[HSEsol] LiSbBr6 (space group R-3, No. 148): unit cell volume (hexagonal axes, Z = 3) = 682.3 Å³, volume per atom = 28.43 Å³
[PBEsol] KPt2Se3 (space group R-3m): cell volume V (hexagonal axes) = 910.4 Å³, number of atoms in the cell = 36
[r²SCAN+rVV10] Si2Sb2Te (space group P2/c, No. 13): cell volume (Z = 16) = 2206 Å³, volume per atom = 27.58 Å³
[PBE] BaSrRu2O6 (space group Fm-3m): unit-cell volume (40 atoms) = 516.6 Å³, volume per atom = 12.91 Å³